| Crystal | Space group | Method | Result |
|---|---|---|---|
| NbV2Mn3Al6 | No. 44 | HISS | unit-cell volume 307.6 Å³; number of formula units Z 2 |
| VNiC | No. 28 | r2SCAN | unit-cell volume (Z = 16) 467.0 Å³; volume per atom 9.730 Å³ |
| Zr2CoCuGe2 | No. 156 | r2SCAN | unit-cell volume (Z = 1) 96.24 Å³; volume per atom 16.04 Å³ |
| C26H16S2 | No. 14 | SevenNet-0+D3(BJ) (machine-learned potential) | unit-cell volume (88 atoms) 872.3 Å³ |
| Ta2MoN3 | P3 | MACE-MPA-0 (machine-learned potential) | unit-cell volume (12 atoms) 133.5 Å³ |
| Ca2RuO4 | No. 61 | r2SCAN | unit-cell volume (Z = 4) 356.7 Å³ |
| Nb2Ge | P-62m | r2SCAN+SOC | unit-cell volume (9 atoms) 154.1 Å³ |
| K2CaC4 | No. 134 | r2SCAN | unit-cell volume 378.7 Å³; number of formula units Z 2 |
| Zn2SiGeAs4 | Ama2 | r2SCAN | unit-cell volume 708.1 Å³; number of atoms in the cell 32 |
| Ag2GaAlO4 | I-4 | HSE06 | unit-cell volume 211.4 Å³; number of formula units Z 2 |
| Na3Li3TePo2 | No. 44 | SCAN | unit-cell volume 522.9 Å³; number of formula units Z 2 |
| PbGe2Se2Te | P3m1 | PBEsol | unit-cell volume 151.8 Å³; number of formula units Z 1 |